Calculated properties

With r²SCAN+rVV10 with HSE06 band edges, we obtain for a Te-on-Cd antisite in orthorhombic Cd₄STe₃ (space group Pmm2, No. 25) (site 1a at 0 0 0) a zero phonon line (electron capture at charge +1) of 0.79 eV, a relaxation energy (electron capture at charge +1) of 0.44 eV, a mean phonon energy (electron capture at charge +1) of 14 meV and a classical barrier to nonradiative capture (electron capture at charge +1) of 0.07 eV.
Calculations on interstitial O in CdSO4·H2O (space group P21/c) with r²SCAN with HSE06 band edges yield a zero phonon line (hole capture at charge -1) of 3.16 eV.
Calculations on Al replacing Sn in orthorhombic MgN₂Sn with r²SCAN with HSE06 band edges (remark: further charges may be stable) yield a zero phonon line (electron capture at charge 0) of 1.60 eV, a relaxation energy (electron capture at charge 0) of 0.50 eV, a mean phonon energy (electron capture at charge 0) of 56 meV, a lower bound on the Huang Rhys factor (electron capture at charge 0) of 8.9, a classical barrier to nonradiative capture (electron capture at charge 0) of 0.61 eV and an emission peak if radiative (electron capture at charge 0) of 1.11 eV.
With DD-RSH-CAM, we obtain for a Ni interstitial defect in orthorhombic O₂Zr (space group Pca2₁, No. 29) a zero phonon line (hole capture at charge +1) of 4.65 eV, a relaxation energy (hole capture at charge +1) of 1.65 eV, an emission peak if radiative (hole capture at charge +1) of 3.00 eV and an emission width at 300 K (hole capture at charge +1) of 0.80 eV.